{"formula": "terbium(III) oxide (Tb2O3)", "sg": "No. 164", "xc": "PBEsol+SOC", "remark": "other calculations of this phase find no net moment", "total spin moment per formula unit [μB]": 11.87}
{"formula": "CaV4CoInSi", "sg": "Pmma", "xc": "DFT-r2SCAN", "total spin moment per formula unit [μB]": 0.13}
{"formula": "FePt2Zn", "sg": "No. 123", "xc": "DFT-PBEsol", "total spin moment per formula unit [μB]": 3.43}
{"formula": "Cu2ZnSnTe2Se2", "sg": "P1", "xc": "r2SCAN+rVV10", "total spin moment per formula unit [μB]": 0.00}
{"formula": "NdPtSn", "sg": "No. 189", "xc": "DFT-PBE", "remark": "other calculations of this phase find no net moment", "total spin moment per formula unit [μB]": 3.25}
{"formula": "TiRu2NbO8", "sg": "No. 65", "xc": "optB88-vdW", "remark": "another spin order may be lower", "total spin moment per formula unit [μB]": 1.85}
{"formula": "Ca2AlAsO6", "sg": "R-3", "xc": "DFT-r2SCAN", "total spin moment per formula unit [μB]": 0.00}
{"formula": "NiB8", "sg": "No. 6", "xc": "DFT-r2SCAN", "total spin moment per formula unit [μB]": 0.00}